First-principles data

1. hexagonal Au₂VCS (space group P6̄m2, No. 187): LDA cell volume V 79.63 Å³, number of atoms in the cell 5, volume per atom 15.93 Å³
2. La2Pt4GaAl (space group P-3m1): r2SCAN cell volume 166.3 Å³, number of formula units Z 1, volume per atom 20.79 Å³
3. tetragonal Ba₂FeO₄ (space group I4/mmm, No. 139): r2SCAN unit cell volume 208.7 Å³, number of formula units Z 2, volume per atom 14.91 Å³
4. NiPt3Al8 (space group Pm-3m): OFR2 unit cell volume (12 atoms) 197.4 Å³
5. GaAl2P3 (space group C2221): GFN1-xTB (tight binding) unit-cell volume 522.0 Å³, number of atoms in the cell 24
6. monoclinic CaNiScO₄ (space group P2₁/c, No. 14): r2SCAN+U cell volume 304.9 Å³, number of atoms in the cell 28, volume per atom 10.89 Å³
7. hexagonal CaCo₃B₂ (space group P6/mmm, No. 191): SevenNet-l3i5 (machine-learned potential) unit cell volume 65.15 Å³, number of formula units Z 1
8. C18H4Cl4As4S4 (space group P-1): rVV10 cell volume (Z = 1) 539.4 Å³, volume per atom 15.86 Å³
9. tetragonal Cd₂SeS (space group I4̄2d, No. 122): r2SCAN volume of the conventional unit cell 432.0 Å³, number of formula units Z 4
10. monoclinic Mg₃Hg₂Se₅ (space group C2, No. 5): r2SCAN+rVV10 cell volume 542.6 Å³, number of atoms in the cell 20, volume per atom 27.13 Å³
11. monoclinic Li₂BaGeTeSe₃ (space group Cm, No. 8): r2SCAN+rVV10 conventional cell volume 430.6 Å³, number of formula units Z 2
12. orthorhombic Mg₃Te₂Se (space group Cmc2₁, No. 36): r2SCAN+rVV10 unit-cell volume 738.0 Å³, number of formula units Z 4